DFT-r2SCAN gives orthorhombic HfIrZn [Pnma, orthorhombic] a density ρ of 14.38 g/cm^3, an energy relative to competing phases of 99 meV/atom, a cohesive energy per atom of 5.71 eV/atom and a N(EF) of 0.35 per eV per atom.

r2SCAN+D4 predicts that rhombohedral Bi2Sb2S3 [R-3m, rhombohedral] has a density ρ of 6.42 g/cm^3, an energy relative to competing phases of 35 meV/atom and a N(EF) of 0.03 per eV per atom.

DFT-PBEsol predicts that hexagonal Ni3InGa2 [P6/mmm, hexagonal] has a density ρ of 8.14 g/cm^3, an energy relative to competing phases of 14 meV/atom and a N(EF) of 0.48 per eV per atom.

r2SCAN+rVV10 predicts that monoclinic K2Dy4Cu4S9 [C2/m, monoclinic] has a density ρ of 5.35 g/cm^3 and an energy relative to competing phases of 1 meV/atom.

DFT-r2SCAN gives ZnSc2S4 thiospinel a density ρ of 3.26 g/cm^3, an energy relative to competing phases of 3 meV/atom and a cohesive energy per atom of 4.88 eV/atom.

DFT-r2SCAN gives Rh5Pt4 [I4/mmm] a density ρ of 16.58 g/cm^3, an energy relative to competing phases of 5 meV/atom, a cohesive energy per atom of 5.57 eV/atom and a N(EF) of 1.60 per eV per atom.

r2SCAN+rVV10 gives monoclinic Al2Si2O7 [C2/c, monoclinic] a density ρ of 3.22 g/cm^3, an energy relative to competing phases of 13 meV/atom and a cohesive energy per atom of 6.55 eV/atom. In experiments on Al2Si2O7 (metakaolinite), the density is 2.6 g/cm³ (298 K).

DFT-r2SCAN gives orthorhombic PtCdIn2 [Cmcm, orthorhombic] a density ρ of 9.46 g/cm^3, an energy relative to competing phases of 80 meV/atom, a cohesive energy per atom of 3.26 eV/atom and a N(EF) of 0.40 per eV per atom.